Calculated properties

crystal & space group & case & functional & result \\
\hline
pyrochlore Lu2Ir2O7 & - & substitutional sulfur impurity at the oxygen site (next to 4 Lu), substituted fraction x = 1/28 & DFT (r2SCAN) & density of states within about 0.4 eV of the Fermi energy 0.405 states/eV per atom \\
orthorhombic Ca2Au4AgAl3 & C222, no. 21 & - & hybrid DFT (HSE06) & density of states within about 0.4 eV of the Fermi energy 0.342 states/eV per atom \\
orthorhombic NbSn5 & Pmma, no. 51 & - & HISS & density of states within about 0.4 eV of the Fermi energy 0.345 states/eV per atom \\
triclinic Zn2Ga2Al3 & P-1, no. 2 & - & WC & density of states within about 0.4 eV of the Fermi energy 0.369 states/eV per atom \\
hexagonal Zr3Ti2Sb3 & P63/mcm, no. 193 & substitutional niobium impurity at the titanium site, substituted fraction x = 1/8 & DFT (r2SCAN) & density of states within about 0.4 eV of the Fermi energy 0.828 states/eV per atom \\
trigonal TaMo4S6Se4 & P3m1, no. 156 & - & LAK & density of states within about 0.4 eV of the Fermi energy 0.463 states/eV per atom \\
cubic BaPtGe & P213, no. 198 & -2% equibiaxial strain in (001) & DFT (PBEsol) & density of states within about 0.4 eV of the Fermi energy 0.291 states/eV per atom; E_strain 5.490 meV per atom; average in-plane stress (tensile positive) -1.655 GPa \\
trigonal Nb2SiSSe & P3m1, no. 156 & - & DFT (r2SCAN) & density of states within about 0.4 eV of the Fermi energy 0.405 states/eV per atom \\
tetragonal HfFeRhIn & P-42m, no. 111 & - & DFT (LDA) & density of states within about 0.4 eV of the Fermi energy 0.573 states/eV per atom \\
Ti5Ir6Zn & C2/m & neutral Zn-on-Ir antisite (next to 4 Ir, 6 Ti and 2 Zn), 24-atom cell & DFT (r2SCAN) & density of states within about 0.4 eV of the Fermi energy 0.643 states/eV per atom \\
triclinic Ti2Mo2C3 & P-1, no. 2 & - & r2SCAN+SOC & density of states within about 0.4 eV of the Fermi energy 0.439 states/eV per atom \\
BaSrGeTe5 & P1 & - & DFT (PBEsol) & density of states within about 0.4 eV of the Fermi energy 0.178 states/eV per atom; max. Γ phonon freq. (computed cell) 193.7 cm⁻¹; excess enthalpy over a mechanical mixture of Cm Ba2GeTe5 and Cm Sr2GeTe5 3.847 meV per atom \\
cubic Ti4Co7Ge6 & Im-3m, no. 229 & substitutional tantalum impurity at the titanium site, substituted fraction x = 1/8 & DFT (PBEsol) & density of states within about 0.4 eV of the Fermi energy 0.805 states/eV per atom \\
monoclinic Mn2CAs2O2 & C2/m, no. 12 & - & mTASK & density of states within about 0.4 eV of the Fermi energy 0.214 states/eV per atom; largest atomic spin magnetic moment 4.504 μ_B \\
trigonal Sr2Ag3In6 & P31m, no. 157 & neutral missing strontium atom, supercell of 33 atoms & hybrid DFT (HSE06) & density of states within about 0.4 eV of the Fermi energy 0.358 states/eV per atom \\
cubic PuGa3 & Pm-3m, no. 221 & - & TM & density of states within about 0.4 eV of the Fermi energy 1.045 states/eV per atom; largest atomic spin magnetic moment 5.154 μ_B \\
CoNi5Si6 & Pmm2 & neutral Si-on-Ni antisite (site 2 of 5), 48-atom cell & DFT (r2SCAN) & density of states within about 0.4 eV of the Fermi energy 0.305 states/eV per atom \\
tetragonal CaY3Si8 & P-4m2, no. 115 & neutral missing silicon atom (site 3 of 4), supercell of 24 atoms & DFT (r2SCAN) & density of states within about 0.4 eV of the Fermi energy 0.303 states/eV per atom \\
hexagonal Sc2ZrS3 & P63/mmc, no. 194 & substitutional hafnium impurity at the zirconium site, substituted fraction x = 1/6 & DFT (PBEsol) & density of states within about 0.4 eV of the Fermi energy 0.454 states/eV per atom \\
SrPtSnSiGe & P4mm & 1 + 1 superlattice & revTPSS & density of states within about 0.4 eV of the Fermi energy 0.300 states/eV per atom \\
trigonal TaNbCo4 & P-3m1, no. 164 & 62% unlike-species pairs, P-3m1 ordering & DFT (r2SCAN) & density of states within about 0.4 eV of the Fermi energy 1.200 states/eV per atom; degree of spin polarisation around E_F -16.17 %; largest atomic spin magnetic moment 1.753 μ_B; energy per atom referenced to the P63mc atomic arrangement 0.382 meV per atom \\
cubic Sc4P3Se & Pm-3m, no. 221 & - & hybrid DFT (HSE06) & density of states within about 0.4 eV of the Fermi energy 0.177 states/eV per atom; Voigt–Reuss–Hill shear modulus 72.16 GPa; Hill-averaged Young's modulus 175.7 GPa; elastic constant C11 231.6 GPa; elastic constant C12 39.48 GPa; elastic constant C44 59.52 GPa \\
Hf3Ru4Ge & Pmmm & - & DFT (PBEsol) & density of states within about 0.4 eV of the Fermi energy 0.291 states/eV per atom \\
tetragonal Cu10Zn8InSn & I4/mmm, no. 139 & - & DFT (PBEsol) & density of states within about 0.4 eV of the Fermi energy 0.225 states/eV per atom; max. Γ phonon freq. (computed cell) 225.8 cm⁻¹ \\